At the r2SCAN+rVV10 level, As2SSc3(103) surface (space group Immm) shows a work function of 3.5 eV. At the DFT (r2SCAN) level, the (116) surface of Ru3Si4 (space group I4122) shows a work function of 4.5 eV. At the DFT (r2SCAN) level, RuSi2TiY(001) surface (space group I-4m2) (Y-terminated, with Si beneath) shows a work function of 2.8 eV. At the DFT (r2SCAN) level, the (110) surface of Ra2YMoO6 (space group Fm-3m) (11.9 Å film) shows a work function of 2.9 eV. According to DFT (r2SCAN), CoFe4Ge(001) surface (space group P4/mmm) has a work function of 4.9 eV. At the DFT (r2SCAN) level, the (10-10) surface of VCr3Al2C2 (space group P3m1) (ending in Al (out of VCrAl) over 2 Cr (out of Cr2Al) and 2 C) shows a work function of 4.6 eV. At the DFT (r2SCAN) level, the (10-12) surface of Y3InN2 (space group P63/mmc) shows a work function of 3.0 eV. At the DFT (r2SCAN) level, GaInPd2(21-30) surface (space group P6_3/mmc) shows a work function of 4.4 eV. As measured, FeB (Pnma) has a work function of 3.6 eV. According to DFT (r2SCAN), the (010) surface of FeB (space group Cmcm) has a work function of 4.4 eV. According to DFT (r2SCAN), Ca2N2Si(110) surface (space group P4_2/mbc) has a work function of 3.1 eV. At the r2SCAN+rVV10 level, the (001) surface of YAgBi2 (space group P4/nmm) (ending in Y over Bi) shows a work function of 3.1 eV. At the DFT (r2SCAN) level, Al3Co7(310) surface (space group C2/m) shows a work function of 4.7 eV.